Simulation summary

With r²SCAN, we obtain for tetragonal Nb5Ge3 an elastic stiffness constant C11 of 370 GPa, an elastic stiffness constant C12 of 121 GPa, an elastic stiffness constant C13 of 104 GPa, an elastic stiffness constant C33 of 317 GPa, an elastic stiffness constant C44 of 84.4 GPa and an elastic stiffness constant C66 of 109 GPa.
With r²SCAN, we obtain for B4PAs2Sb (space group R3m) (+1% biaxial strain in the (11-20) plane, other dimensions held) a lowest zone-centre optic mode frequency (negative when imaginary) of 94.17 cm^-1.
With r²SCAN, we obtain for rhombohedral NaBa3PdO6 (space group #167) (remark: without LO-TO splitting) an ω_max(Γ) of 541 cm^-1.
With r²SCAN+rVV10, we obtain for tetragonal RbCmTe4 (space group #125) an in-plane electron effective mass m*_ab of 0.54 mₑ and a c-axis electron effective mass of 6.3 mₑ.
Calculations on trigonal Ga4AlBAs6 (space group #156) with PET-MAD-S 1.6 (machine-learned potential) yield a lowest zone-centre optic mode frequency (negative when imaginary) of 42.06 cm^-1, a directionally averaged lattice thermal conductivity κ_L at room temperature of 19.66 W/m-K, a κ_lat ⊥ c at room temperature of 21.24 W/m-K, a lattice thermal conductivity in the c direction at room temperature of 16.50 W/m-K and an average κ_L at room temperature (isotopically pure) of 19.97 W/m-K.
With GGA-PBEsol, we obtain for triclinic Sn4SbAs2 (space group #1) a mean atomic volume of 29.4 Å³ per atom.
Calculations on monoclinic VCl2F (space group #12) with r²SCAN+U+rVV10 yield a net spin moment of 0.00 Bohr magnetons per atom.
With r²SCAN, we obtain for tetragonal La8Sn5Te (space group #82) an elastic stiffness constant C11 of 94.9 GPa, an elastic stiffness constant C12 of 28.7 GPa, an elastic stiffness constant C13 of 27.0 GPa, an elastic stiffness constant C33 of 92.7 GPa, an elastic stiffness constant C44 of 21.4 GPa and an elastic stiffness constant C66 of 22.4 GPa.